Calculated properties

| Crystal | Space group | System | Method | Remark | Result |
|---|---|---|---|---|---|
| Cu2MgSiTeSe3 | Cm | holes | r²SCAN with spin–orbit coupling | The undoped crystal's own electrons and holes change the coefficient by 10 μV/K or more up to 10¹⁸ per cm³ at 900 K, and the second set's often at heavier doping and lower temperature too. Those values hang on the gap, and on giving electrons and holes the same relaxation time. r2SCAN usually makes a gap too narrow. HSE06 gives these bands a gap of 1.70 eV | thermopower at 900 K for a doping level of 1e+18 cm⁻³ 714 μV K⁻¹; thermopower at 900 K for a doping level of 1e+19 cm⁻³ 540 μV K⁻¹; thermopower at 900 K for a doping level of 1e+20 cm⁻³ 348 μV K⁻¹; thermopower at 900 K for a doping level of 1e+21 cm⁻³ 176 μV K⁻¹ |
| rhombohedral strontium nitride iodide | R-3m | hole transport | r²SCAN with spin–orbit coupling | The holes are so heavy that they may hop rather than move in bands, which the calculation assumes | thermopower at 900 K for a doping level of 1e+18 cm⁻³ 929 μV K⁻¹; thermopower at 900 K for a doping level of 1e+19 cm⁻³ 731 μV K⁻¹; thermopower at 900 K for a doping level of 1e+20 cm⁻³ 532 μV K⁻¹; thermopower at 900 K for a doping level of 1e+21 cm⁻³ 333 μV K⁻¹ |
| orthorhombic Cu₂HgSnS₄ | Pmn2₁ | hole transport | HSE06 with spin–orbit coupling | - | thermopower at 900 K for a doping level of 1e+18 cm⁻³ 188 μV K⁻¹; thermopower at 900 K for a doping level of 1e+19 cm⁻³ 502 μV K⁻¹; thermopower at 900 K for a doping level of 1e+20 cm⁻³ 319 μV K⁻¹; thermopower at 900 K for a doping level of 1e+21 cm⁻³ 145 μV K⁻¹ |
| θ-alumina | C2/m | free carriers (electrons) | HSE06 with spin–orbit coupling | - | thermopower at 900 K for a doping level of 1e+18 cm⁻³ -515 μV K⁻¹; thermopower at 900 K for a doping level of 1e+19 cm⁻³ -319 μV K⁻¹; thermopower at 900 K for a doping level of 1e+20 cm⁻³ -140 μV K⁻¹ |
| monoclinic Mg₂TaN₃ | C2/m | free carriers (electrons) | r²SCAN with spin–orbit coupling | - | thermopower at 900 K for a doping level of 1e+18 cm⁻³ -594 μV K⁻¹; thermopower at 900 K for a doping level of 1e+19 cm⁻³ -398 μV K⁻¹; thermopower at 900 K for a doping level of 1e+20 cm⁻³ -224 μV K⁻¹; thermopower at 900 K for a doping level of 1e+21 cm⁻³ -106 μV K⁻¹ |
| GaAlTe2 | P-6m2 | holes | HSE06 with spin–orbit coupling | - | thermopower at 900 K for a doping level of 1e+18 cm⁻³ 520 μV K⁻¹; thermopower at 900 K for a doping level of 1e+19 cm⁻³ 329 μV K⁻¹; thermopower at 900 K for a doping level of 1e+20 cm⁻³ 146 μV K⁻¹ |
| monoclinic YGaO₃ | C2/c | free carriers (electrons) | HSE06 with spin–orbit coupling | - | thermopower at 900 K for a doping level of 1e+18 cm⁻³ -526 μV K⁻¹; thermopower at 900 K for a doping level of 1e+19 cm⁻³ -330 μV K⁻¹; thermopower at 900 K for a doping level of 1e+20 cm⁻³ -149 μV K⁻¹ |
| monoclinic InTa(PO₄)₂ | C2/m | free carriers (electrons) | HSE06 with spin–orbit coupling | - | thermopower at 900 K for a doping level of 1e+18 cm⁻³ -745 μV K⁻¹; thermopower at 900 K for a doping level of 1e+19 cm⁻³ -546 μV K⁻¹; thermopower at 900 K for a doping level of 1e+20 cm⁻³ -349 μV K⁻¹; thermopower at 900 K for a doping level of 1e+21 cm⁻³ -155 μV K⁻¹ |
| monoclinic silicon pyrophosphate | - | hole transport | r²SCAN with spin–orbit coupling | The holes are so heavy that they may hop rather than move in bands, which the calculation assumes | thermopower at 900 K for a doping level of 1e+18 cm⁻³ 843 μV K⁻¹; thermopower at 900 K for a doping level of 1e+19 cm⁻³ 645 μV K⁻¹; thermopower at 900 K for a doping level of 1e+20 cm⁻³ 446 μV K⁻¹; thermopower at 900 K for a doping level of 1e+21 cm⁻³ 249 μV K⁻¹ |
| MgTiNi2Sb2 | I-42d | holes | r²SCAN with spin–orbit coupling | The undoped crystal's own electrons and holes change the coefficient by 10 μV/K or more up to 10¹⁹ per cm³ at 600 K and up to 10²⁰ at 900 K, and the second set's often at heavier doping and lower temperature too. Those values hang on the gap, and on giving electrons and holes the same relaxation time. HSE06 gives these bands a gap of 0.54 eV | thermopower at 900 K for a doping level of 1e+18 cm⁻³ 92 μV K⁻¹; thermopower at 900 K for a doping level of 1e+19 cm⁻³ 170 μV K⁻¹; thermopower at 900 K for a doping level of 1e+20 cm⁻³ 315 μV K⁻¹; thermopower at 900 K for a doping level of 1e+21 cm⁻³ 167 μV K⁻¹ |
| Al3O3N | Pnma | electrons | r²SCAN with spin–orbit coupling | - | thermopower at 900 K for a doping level of 1e+18 cm⁻³ -512 μV K⁻¹; thermopower at 900 K for a doping level of 1e+19 cm⁻³ -316 μV K⁻¹; thermopower at 900 K for a doping level of 1e+20 cm⁻³ -139 μV K⁻¹ |
| tetragonal Mg₂TiIr₅B₂ | P4/mbm | free carriers (electrons) | r²SCAN with spin–orbit coupling | The undoped crystal's own electrons and holes change the coefficient by 10 μV/K or more up to 10²¹ per cm³ at 300 K, up to 10²¹ at 600 K and up to 10²¹ at 900 K, and the second set's often at heavier doping and lower temperature too. Those values, of which some even have their sign reversed, hang on the overlap, and on giving electrons and holes the same relaxation time. r2SCAN can close a real gap | thermopower at 900 K for a doping level of 1e+18 cm⁻³ 16 μV K⁻¹; thermopower at 900 K for a doping level of 1e+19 cm⁻³ 16 μV K⁻¹; thermopower at 900 K for a doping level of 1e+20 cm⁻³ 16 μV K⁻¹; thermopower at 900 K for a doping level of 1e+21 cm⁻³ 16 μV K⁻¹ |
| tetragonal Bi₃O₂Se₃ | I4/mmm | hole transport | r²SCAN with spin–orbit coupling | The undoped crystal's own electrons and holes change the coefficient by 10 μV/K or more up to 10¹⁹ per cm³ at 300 K, up to 10²⁰ at 600 K and up to 10²⁰ at 900 K, and the second set's often at heavier doping and lower temperature too. Those values, of which some even have their sign reversed, hang on the gap, and on giving electrons and holes the same relaxation time. r2SCAN usually makes a gap too narrow | thermopower at 900 K for a doping level of 1e+18 cm⁻³ -106 μV K⁻¹; thermopower at 900 K for a doping level of 1e+19 cm⁻³ -99 μV K⁻¹; thermopower at 900 K for a doping level of 1e+20 cm⁻³ 5 μV K⁻¹; thermopower at 900 K for a doping level of 1e+21 cm⁻³ 133 μV K⁻¹ |
| Sr3Hf2TiO9 | P-3m1 | electrons | r²SCAN with spin–orbit coupling | - | thermopower at 900 K for a doping level of 1e+18 cm⁻³ -763 μV K⁻¹; thermopower at 900 K for a doping level of 1e+19 cm⁻³ -565 μV K⁻¹; thermopower at 900 K for a doping level of 1e+20 cm⁻³ -368 μV K⁻¹; thermopower at 900 K for a doping level of 1e+21 cm⁻³ -180 μV K⁻¹ |
| tetragonal LaVO4 | I41/amd | holes | HSE06 with spin–orbit coupling | - | thermopower at 900 K for a doping level of 1e+18 cm⁻³ 862 μV K⁻¹; thermopower at 900 K for a doping level of 1e+19 cm⁻³ 664 μV K⁻¹; thermopower at 900 K for a doping level of 1e+20 cm⁻³ 466 μV K⁻¹; thermopower at 900 K for a doping level of 1e+21 cm⁻³ 268 μV K⁻¹ |
| monoclinic CsH₅P₂O₆ | C2/c | free carriers (electrons) | r²SCAN with spin–orbit coupling | - | thermopower at 900 K for a doping level of 1e+18 cm⁻³ -719 μV K⁻¹; thermopower at 900 K for a doping level of 1e+19 cm⁻³ -520 μV K⁻¹; thermopower at 900 K for a doping level of 1e+20 cm⁻³ -323 μV K⁻¹; thermopower at 900 K for a doping level of 1e+21 cm⁻³ -133 μV K⁻¹ |
| rhombohedral Ca₂Ti₇O₁₆ | R-3 | free carriers (electrons) | r²SCAN with spin–orbit coupling | The electrons are so heavy that they may hop rather than move in bands, which the calculation assumes | thermopower at 900 K for a doping level of 1e+18 cm⁻³ -879 μV K⁻¹; thermopower at 900 K for a doping level of 1e+19 cm⁻³ -681 μV K⁻¹; thermopower at 900 K for a doping level of 1e+20 cm⁻³ -482 μV K⁻¹; thermopower at 900 K for a doping level of 1e+21 cm⁻³ -283 μV K⁻¹ |
| rhombohedral calcium nitride bromide | R-3m | free carriers (electrons) | HSE06 with spin–orbit coupling | - | thermopower at 900 K for a doping level of 1e+18 cm⁻³ -677 μV K⁻¹; thermopower at 900 K for a doping level of 1e+19 cm⁻³ -479 μV K⁻¹; thermopower at 900 K for a doping level of 1e+20 cm⁻³ -284 μV K⁻¹; thermopower at 900 K for a doping level of 1e+21 cm⁻³ -116 μV K⁻¹ |
| HgIn4P4S | R3m | electrons | r²SCAN with spin–orbit coupling | - | thermopower at 900 K for a doping level of 1e+18 cm⁻³ -326 μV K⁻¹; thermopower at 900 K for a doping level of 1e+19 cm⁻³ -158 μV K⁻¹ |
| orthorhombic Y₂TeS₂ | Immm | hole transport | HSE06 with spin–orbit coupling | - | thermopower at 900 K for a doping level of 1e+18 cm⁻³ 734 μV K⁻¹; thermopower at 900 K for a doping level of 1e+19 cm⁻³ 536 μV K⁻¹; thermopower at 900 K for a doping level of 1e+20 cm⁻³ 342 μV K⁻¹; thermopower at 900 K for a doping level of 1e+21 cm⁻³ 164 μV K⁻¹ |
| orthorhombic ZrGeSe₃S | Cmc2₁ | hole transport | HSE06 with spin–orbit coupling | - | thermopower at 900 K for a doping level of 1e+18 cm⁻³ 573 μV K⁻¹; thermopower at 900 K for a doping level of 1e+19 cm⁻³ 378 μV K⁻¹; thermopower at 900 K for a doping level of 1e+20 cm⁻³ 193 μV K⁻¹; thermopower at 900 K for a doping level of 1e+21 cm⁻³ 65 μV K⁻¹ |
| monoclinic Sm₄N₂S₃ | C2/m | free carriers (electrons) | hybrid DFT (HSE06) | - | thermopower at 900 K for a doping level of 1e+18 cm⁻³ -670 μV K⁻¹; thermopower at 900 K for a doping level of 1e+19 cm⁻³ -472 μV K⁻¹; thermopower at 900 K for a doping level of 1e+20 cm⁻³ -273 μV K⁻¹; thermopower at 900 K for a doping level of 1e+21 cm⁻³ -79 μV K⁻¹ |
| K2Zn(NH2)4 | P-1 | electrons | HSE06 with spin–orbit coupling | - | thermopower at 900 K for a doping level of 1e+18 cm⁻³ -535 μV K⁻¹; thermopower at 900 K for a doping level of 1e+19 cm⁻³ -339 μV K⁻¹; thermopower at 900 K for a doping level of 1e+20 cm⁻³ -157 μV K⁻¹ |
| tetragonal CaAgInF₆ | P4₂nm | free carriers (electrons) | r²SCAN with spin–orbit coupling | - | thermopower at 900 K for a doping level of 1e+18 cm⁻³ -562 μV K⁻¹; thermopower at 900 K for a doping level of 1e+19 cm⁻³ -366 μV K⁻¹; thermopower at 900 K for a doping level of 1e+20 cm⁻³ -180 μV K⁻¹ |